- Ca2ZrSe4 (space group Pbam, no. 55): r2SCAN+rVV10 G 26.9 GPa, Young modulus 69.3 GPa, lateral contraction ratio ν 0.29, density ρ 4.50 g cm⁻³, bulk modulus B 54.3 GPa, universal elastic anisotropy (A_U) 0.52
- BaTiTeO6 (space group P-31c, no. 163): r2SCAN meta-GGA m_e* in the ab plane 0.80 m_0
- Cs2KMo3F12 (space group R-3m): r2SCAN+U shifted to the HSE06 gap ordinary refractive index at 589 nm 1.55, refractive index n in the crystallographic c direction at λ = 589 nm 1.59
- Ti0.267Nb0.733C (space group Fm-3m, no. 225), random substitutional alloy: r2SCAN meta-GGA mean atomic volume 11 Å^3/atom
- CdSiAsP (space group I212121, no. 24): r2SCAN meta-GGA mean energy of the longitudinal polar phonons 34 meV
- O3-type potassium chromite, for T = 300 K: r2SCAN+U lattice thermal conductivity κ_L in the a direction 28 W/mK, κ_L,b 28 W/mK, lattice thermal conductivity κ_l in the c direction 14 W/mK
- Nb5IrGa2 (space group I4/mmm): MACE-MPA-0 (machine-learned potential) frequency of the lowest Γ-point optical mode (negative values denote imaginary frequencies) 44.45 cm⁻¹
- zirconium molybdate (space group P-3m1, no. 164): r2SCAN+rVV10 EFG tensor eigenvalue V_zz for Zr 2.36 ×10²¹ V/m², electric field gradient asymmetry η at the zirconium nucleus 0.00, Zr quadrupolar coupling constant C_Q (absolute value) 10.0 MHz, highest NQR transition frequency for Zr 3.01 MHz, EFG tensor eigenvalue V_zz for Mo 2.24 ×10²¹ V/m², electric field gradient asymmetry η at the molybdenum nucleus 0.00
- LiLa2SbO6 (space group P21/c, no. 14), p-type carriers: r2SCAN+SOC Seebeck coefficient at 600 K and a carrier concentration of 1e+18 cm⁻³ 822 μV/K, Seebeck coefficient at 600 K and a carrier concentration of 1e+19 cm⁻³ 623 μV/K, Seebeck coefficient at 600 K and a carrier concentration of 1e+20 cm⁻³ 425 μV/K, Seebeck coefficient at 600 K and a carrier concentration of 1e+21 cm⁻³ 227 μV/K
- Al2SiO5 (space group Pnnm), interstitial O: HSE06 hybrid DFT (-/2-) defect level above the top of the valence band 3.82 eV, (-/2-) defect level below the bottom of the conduction band 3.01 eV
- Pb6Se3TeS2 (space group C2/m, no. 12): HSE06 hybrid DFT theoretical E_g^dir 0.624 eV
- NbCoRuSi2 (space group I-4m2, no. 119), at the lattice parameters of NbCoNiSi2: DFT-LDA average DOS within approximately ±0.2 eV of the Fermi level 0.657 states/eV per atom
- BaSi6 (space group Cmcm, no. 63): r2SCAN meta-GGA interband ε_2 at 0.5 eV 31, interband ε_2 at 0.75 eV 23, interband ε_2 at 1 eV 13, interband ε_2 at 1.25 eV 8.2, interband ε_2 at 1.5 eV 8.6, interband ε_2 at 2 eV 9.9
- ZnIn4P4S (space group R3m, no. 160), for T = 300 K: r2SCAN+rVV10 wavenumber below which vibrational modes carry 50% of the heat current 43 cm⁻¹, wavenumber below which vibrational modes carry 90% of the heat current 84 cm⁻¹
- Ti4AuGeN2 (space group P-6m2, no. 187): r2SCAN meta-GGA average interband dielectric loss factor ε″ over the 800–2500 nm band 47
- spinel CdSc2Se4, interstitial Se: r2SCAN+rVV10 with HSE06 band edges ZPL energy for electron capture by the +1 charge state 1.15 eV, relaxation energy for electron capture in charge state +1 0.24 eV, mean phonon energy E_ph for capture of an electron by the +1 charge state 26 meV, Huang–Rhys factor (lower bound) for electron capture in the +1 charge state 9.0, classical barrier for nonradiative electron capture in the +1 charge state 0.89 eV, emission maximum assuming radiative electron capture by a center of charge +1 0.91 eV